When TiZnSn (space group P63/mmc) is calculated with DFT-LDA (remark: doubtful), the cell volume (6 atoms) is 101.0 Å³.
When SnGeSi4N8 (space group Pm) is calculated with r²SCAN, the volume of the unit cell (14 atoms) is 162.7 Å³.
When Cs4TlCl5 (space group I4) is calculated with GGA-PBEsol, the unit-cell volume is 783.7 Å³ and the number of formula units Z is 2.
We ran r²SCAN on ZnPt3O7 (space group Pnma) and found that its conventional cell volume is 548.7 Å³, its number of atoms in the cell is 44 and its volume per atom is 12.47 Å³.